Computed values

r²SCAN predicts that Fe2GaSi (space group P4/mmm) has a real part of the dielectric constant at a wavelength of 633 nm of 6.6 and an imaginary part of the dielectric constant at a wavelength of 633 nm of 22.
r²SCAN predicts that Sr2YPt4Ge3 (space group P-4m2) has a real part of the dielectric constant at a wavelength of 633 nm of -1.8 and an imaginary part of the dielectric constant at a wavelength of 633 nm of 9.9.